Simulation summary

SrLa2Ag3 (P4/mmm) was studied in DFT-r2SCAN, where its cell volume equals 170.7 Å³ and its number of formula units Z equals 1.
Within DFT-r2SCAN, LaUOF$_5$ (#187) is found to have a cell volume of 103.4 Å³ and a number of formula units Z of 1.
chalcopyrite zinc tin antimonide was studied in PET-OMAD-S (machine-learned potential), where its cell volume equals 495.1 Å³, its number of atoms in the cell equals 16 and its volume per atom equals 30.94 Å³.
SrCdSbH (#129) was studied in DFT-r2SCAN, where its cell volume (Z = 2) equals 186.6 Å³.
Within DFT-r2SCAN, Ga$_6$PAs$_5$ (#5) is found to have a cell volume of 535.3 Å³ and a number of formula units Z of 2.
Within WC, MgGa$_2$GeO$_6$ (#146) is found to have a cell volume (hexagonal axes) of 297.9 Å³ and a number of atoms in the cell of 30.
cubic barium metatitanate was studied in DFT-PBE, where its cell volume equals 65.61 Å³ and its number of formula units Z equals 1.
K4TiSe4 (P-43m) was studied in PET-OMAD-S (machine-learned potential), where its cell volume (9 atoms) equals 287.1 Å³.
Within optB88-vdW, Ti$_2$S$_2$SeTe (#156) is found to have a cell volume of 135.4 Å³ and a number of formula units Z of 1.
Within DFT-r2SCAN, Hf$_3$MoAl$_2$N$_2$ (#156) is found to have a cell volume (Z = 1) of 119.9 Å³.
Within DFT-PBEsol, SrRu2GeAs (I4mm) is found to have a cell volume of 186.5 Å³, a number of atoms in the cell of 10 and a volume per atom of 18.65 Å³.
Cu$_3$Se$_2$ (#155) was studied in r²SCAN+SOC, where its cell volume (hexagonal axes, Z = 3) equals 252.1 Å³.
Within DFT-r2SCAN, ZrPd2 (I4/mmm) is found to have a cell volume (Z = 2) of 103.0 Å³ and a volume per atom of 17.17 Å³.
Within DFT-r2SCAN, rock salt caesium chloride (#225) is found to have a cell volume of 344.2 Å³ and a number of atoms in the cell of 8.
Within DFT-r2SCAN, NaPtCd$_2$ (#225) is found to have a cell volume (Z = 4) of 298.1 Å³.
La$_2$YGaN (#123) was studied in DFT-r2SCAN, where its cell volume equals 122.8 Å³ and its number of formula units Z equals 1.
Within r²SCAN+SOC, LaScPt2 (Amm2) is found to have a cell volume (Z = 2) of 175.5 Å³.
Within DFT-HSE06, Cu$_3$ZnAl$_2$ (#123) is found to have a cell volume of 78.62 Å³ and a number of atoms in the cell of 6.
Y2Rh6BC (Fm-3m) was studied in MS1, where its cell volume equals 575.7 Å³ and its number of atoms in the cell equals 40.
cobalt metal (Co) (#223) was studied in SevenNet-l3i5 (machine-learned potential), where its cell volume equals 88.47 Å³ and its number of atoms in the cell equals 8.
calcite CaCO3 (R-3c) was studied in rSCAN, where its cell volume (hexagonal axes) equals 365.5 Å³ and its number of formula units Z equals 6.
Within optB88-vdW, SnSSe (#160) is found to have a cell volume (hexagonal axes, 9 atoms) of 219.6 Å³.
Within DFT-r2SCAN, Na$_2$Sc$_2$TiSe$_6$ (#12) is found to have a cell volume (Z = 2) of 529.1 Å³.
polar orthorhombic zirconium(IV) oxide was studied in optB88-vdW, where its cell volume equals 139.0 Å³ and its number of atoms in the cell equals 12.